Compound; Space group; Case; Theory; Remark; Theoretical energy gap [eV]
Cu2GaBS4; I-4; -; GW (G0W0@r2SCAN); -; 2.6
BaZr2S4; Cmcm; -; r2SCAN meta-GGA; -; 0.0
NiTi6N3; P2_1/m; -; r2SCAN meta-GGA; -; 0.0
Ti2Fe7; Fmmm; -; DFT-LDA; -; 0.0
Sc5SiSe4; -; (100) film, about 9 Å thick ({310} on the underlying cubic axes); r2SCAN meta-GGA; -; 0.0
CdBe7S5Se3; P3m1; (0001) in-plane biaxial strain of +1%; v2-sregTM; -; 2.2
ordered BaZn1.5Cd0.5O3; C2; -; HSE06 hybrid DFT; -; 2.7
GaAl2P2As; P3m1; +2% uniaxial strain along [11-20]; ωB97X; -; 6.5
ordered Ba2NI0.2Br0.8; R-3m; -; r2SCAN+rVV10; -; 1.2
Sc4HfCd; P4/mmm; -; HSE06 hybrid DFT; -; 0.0
Tl2Pu2Br7; Cmmm; -; r2SCAN+rVV10; -; 0.0
AgAuZnSiSe4; I-4; -; GW (G0W0@HSE06); -; 1.2
TiAg3; P6_3/mmc; (0001) in-plane biaxial strain of +1%; PBEsol+DMFT; -; 0.0
Cu3Te2; P-3m1; -; r2SCAN+D4; -; 0.0
Sm4Mo4O11; Pbam; -; HSE06 hybrid DFT; "In HSE06's run a moment on Mo fell from 1.31 to 0.00 μB. In many like cases that we examined, a state that kept its moment lay lower in HSE06, so this gap may be a higher state's, and far off; 4f levels left out"; 0.7
NbPt4S4Se6; P3m1; -; HSE06+D3(BJ); -; 0.0